{"compound": "Ti3Cu2In3", "space_group": "P-62m, #189", "method": "rVV10", "conventional cell volume [Å³]": 142.4, "number of formula units Z": 1}
{"compound": "Ca4NiPt3Ga2", "space_group": "Cm, #8", "method": "PET-OMat-S (machine-learned potential)", "conventional cell volume (20 atoms) [Å³]": 423.2, "volume per atom [Å³]": 21.16}
{"compound": "IrPtSi2", "space_group": "Pmm2, #25", "method": "DFT-PBEsol", "conventional cell volume [Å³]": 55.99, "number of atoms in the cell": 4}
{"compound": "Ir2Au", "space_group": "I4/mmm", "method": "DFT-PBEsol", "conventional cell volume [Å³]": 90.54, "number of formula units Z": 2, "volume per atom [Å³]": 15.09}
{"compound": "Ho6RuAu2", "space_group": "P-62m", "method": "DFT-r2SCAN", "conventional cell volume [Å³]": 224.1, "number of formula units Z": 1, "volume per atom [Å³]": 24.90}
{"compound": "Ca3InO", "space_group": "Pm-3m, #221", "method": "DFT-PBEsol", "conventional cell volume [Å³]": 111.7, "number of atoms in the cell": 5}
{"compound": "wurtzite GaN", "space_group": "P63mc", "method": "PET-OMat-S (machine-learned potential)", "conventional cell volume (4 atoms) [Å³]": 47.02}
{"compound": "Ga2IBr3", "space_group": "Cm, #8", "method": "rVV10", "conventional cell volume [Å³]": 415.2, "number of formula units Z": 2, "volume per atom [Å³]": 34.60}
{"compound": "Al2S2Se", "space_group": "Immm, #71", "method": "DFT-PBEsol", "conventional cell volume [Å³]": 190.5, "number of atoms in the cell": 10}
{"compound": "RbCo(SO4)2", "space_group": "P-1", "method": "r2SCAN+U", "conventional cell volume [Å³]": 168.1, "number of atoms in the cell": 12}
{"compound": "Mg3ZnO4", "space_group": "P-6m2, #187", "method": "revPBE0", "conventional cell volume [Å³]": 90.29, "number of formula units Z": 1}
{"compound": "calcium magnesium silicide", "space_group": "Pnma, #62", "method": "DFT-r2SCAN", "conventional cell volume (Z = 4) [Å³]": 272.4}
{"compound": "BaLa2Ag", "space_group": "P4mm, #99", "method": "DFT-HSE06", "conventional cell volume (4 atoms) [Å³]": 152.0}
{"compound": "Ag3CrO4Cl", "space_group": "P4/nmm", "method": "PBEsol+U", "conventional cell volume (18 atoms) [Å³]": 279.5}
{"compound": "ordered AlP0.5As0.5", "space_group": "Pmn21, #31", "method": "MACE-MPA-0 (machine-learned potential)", "conventional cell volume (8 atoms) [Å³]": 175.5}
{"compound": "In2SbAs", "space_group": "P3m1, #156", "method": "PET-OMat-S (machine-learned potential)", "conventional cell volume [Å³]": 132.5, "number of formula units Z": 1, "volume per atom [Å³]": 33.13}